r²SCAN+rVV10 gives a delta-tungsten(VI) oxide(001) slab (remark: the crystal distorts in a learned potential) a surface electron affinity (semilocal DFT) of 6.22 eV and a surface ionization potential (semilocal DFT) of 8.49 eV. Measurements on WO3 (P21/c) find a surface electron affinity of 6.4 eV. r²SCAN+rVV10 gives the (001) surface of Cu2ZnSiSe3S (Cm) (remark: about 0.6 eV more on a face of like energy) a surface electron affinity (semilocal DFT) of 3.55 eV and a surface ionization potential (semilocal DFT) of 4.71 eV.